Calculated properties

1. Fe4 O9 Ta2 (P-3c1): DFT (PBE) (remark: another spin order may be lower) magnetic moment 16.00 μB/formula unit
2. Al4 Co1 Ru7 Ta4 (P-43m): DFT (PBEsol) (remark: another spin order may be lower) magnetic moment 0.91 μB/formula unit
3. Ba2 Fe1 N1 (I4/mcm): DFT (r2SCAN) magnetic moment 0.00 μB/formula unit
4. In1 La4 Te3 (I4/mmm): r2SCAN+rVV10 magnetic moment 0.00 μB/formula unit
5. tin(II) tungstate (SnWO4) (Pnna): hybrid DFT (HSE06) magnetic moment 0.00 μB/formula unit
6. Ba3 La1 O8 Ru1 Zn1 (Amm2): DFT (r2SCAN) (remark: another spin order may be lower) magnetic moment 3.00 μB/formula unit
7. dicadmium stannate (Cd2SnO4) (Pbam): DFT (r2SCAN) magnetic moment 0.00 μB/formula unit
8. Sr3CaS4 (Cmmm): r2SCAN+rVV10 magnetic moment 0.00 μB/formula unit
9. rhombohedral lanthanum oxide fluoride: DFT (r2SCAN) magnetic moment 0.00 μB/formula unit
10. Ga1 Ge1 H1 Sr1 (P3m1): DFT (r2SCAN) magnetic moment 0.00 μB/formula unit
11. Ba2 Br3 Cl3 Sn1 (P31m): HSEsol magnetic moment 0.00 μB/formula unit
12. Mg1 S2 Tl2 (Ibam): r2SCAN+rVV10 magnetic moment 0.00 μB/formula unit